Calculated properties

Calculations on Hf3Pd2N (space group No. 65) with r2SCAN meta-GGA yield a Hf-5d N(E_F) per eV per Hf atom of 0.86, a Pd-4d N(E_F) per eV per Pd atom of 0.23 and a N-2p N(E_F) per eV per N atom of 0.081.
Calculations on Ca2CeCl8 (space group No. 12) with r2SCAN+rVV10 yield a distance to the convex hull of 70 meV/atom, a cohesive energy (E_coh) of 4.26 eV atom⁻¹ and a D_calc of 2.80 g/cm³.
With Meep, on r2SCAN, we obtain for FeAl3Si2 (space group No. 60) a photomask dense-line image contrast of 90.4 % and a reticle-induced offset in best focus between two pitches of 14.0 nm.
Calculations on NaCeAuSe3 (space group No. 11) with r2SCAN+rVV10 yield a total m_s (with SOC) of 0.29 μB per formula unit.
Calculations on WNi3Rh (space group No. 11) with r2SCAN meta-GGA yield a ρλ product along the least favorable axis of 26.8 ×10⁻¹⁶ Ω m².
With r2SCAN meta-GGA, we obtain for Ti3Co2Pd (space group No. 123) a Ti-3d N(E_F) per eV per Ti atom of 0.98, a Co-3d N(E_F) per eV per Co atom of 0.22 and a Pd-4d N(E_F) per eV per Pd atom of 0.33.
With HSE06+D3(BJ), we obtain for 2H-VSe2 a theoretical band gap of 0.49 eV.
Calculations on GaAs(110) contacted by VH2 with r2SCAN with HSE06 band edges (remark: this method failed its lab check) yield a Schottky barrier height for electrons of 0.21 eV and a Schottky barrier height for holes of 1.01 eV.